formula & symmetry & system & experimental value & functional & remark & result \\
\hline
tetragonal AlAm2TaO6 (aluminum americium tantalum oxide) & I4/m, tetragonal & - & - & HSE06 & - & theoretical min. direct gap 1.31 eV \\
rhombohedral Mg2FeAlTi2(PO4)6 & R3, rhombohedral & - & - & r²SCAN+U & - & theoretical min. direct gap 2.84 eV \\
tetragonal SrAc2Se4 (strontium actinium selenide) & I-42d, tetragonal & - & - & r²SCAN+rVV10 & - & theoretical min. direct gap 2.59 eV; theoretical band gap including spin-orbit coupling 2.40 eV \\
monoclinic CeSCl & P21/c, monoclinic & - & - & HSE06 & - & theoretical min. direct gap 3.41 eV \\
tetragonal Ta2Rh2InSb (tantalum rhodium indium antimonide) & I-42d, tetragonal & - & - & HSE06 & - & theoretical min. direct gap 1.33 eV; theoretical band gap including spin-orbit coupling 1.21 eV; theoretical direct band gap with SOC 1.21 eV \\
cubic Hg3(AsO4)Br & P213, cubic & - & - & r2SCAN & - & theoretical min. direct gap 2.41 eV; theoretical band gap including spin-orbit coupling 2.28 eV \\
monoclinic RbMgInP2 (rubidium magnesium indium phosphide) & C2/m, monoclinic & - & - & HSE06 & - & theoretical min. direct gap 1.81 eV; theoretical band gap including spin-orbit coupling 1.78 eV \\
beta-Ga2O3 & C2/m & on the r2SCAN structure & smallest direct gap = 4.9 eV (β, ARPES) & evGW0 & - & theoretical min. direct gap 5.21 eV \\
tetragonal DyAgTe2 (dysprosium silver telluride) & P-421m, tetragonal & - & - & HSE06 & 4f levels left out & theoretical min. direct gap 1.46 eV \\
tetragonal PtMoO4 (platinum molybdenum oxide) & I-4, tetragonal & - & - & r²SCANh & - & theoretical min. direct gap 2.62 eV; crystal density 6.21 g/cc; formation energy with respect to competing phases 60 meV per atom \\
monoclinic intermetallic Cs3RbHg2Sn2 & Pm, monoclinic & - & - & HSE06 & - & theoretical min. direct gap 0.71 eV; theoretical band gap including spin-orbit coupling 0.69 eV; theoretical direct band gap with SOC 0.69 eV \\
monoclinic C11H13CuNO6 & P21, monoclinic & - & - & HSE06 & - & theoretical min. direct gap 3.66 eV \\
cubic PtAsP & P213, cubic & - & - & HSE06 & - & theoretical min. direct gap 1.82 eV; theoretical band gap including spin-orbit coupling 1.16 eV \\
NaAlTe2 & I-42d & - & - & HSE06+D3 & - & theoretical min. direct gap 3.15 eV; crystal density 4.12 g/cc; formation energy with respect to competing phases 49 meV per atom \\
Tl3Np3ZrS8 & R-3m & - & - & HSE06 & - & theoretical min. direct gap 0.88 eV \\
PrGaO3 & Pnma & - & - & HSE06 & 4f levels left out & theoretical min. direct gap 5.64 eV; theoretical band gap including spin-orbit coupling 5.60 eV \\